Computed values

AlNiFe2C in #123 by LDA → unit-cell volume (Z = 1) 49.50 Å³
Sn4Sr3BaO12 in #25 by SevenNet-l3i5 (machine-learned potential) → unit-cell volume 280.6 Å³, number of atoms in the cell 20
CuCaTeF in #129 by vdW-DF3-opt2 → unit-cell volume 148.8 Å³, number of formula units Z 2
TlSe-type GaInSe2 by r²SCAN → unit-cell volume 417.3 Å³, number of formula units Z 4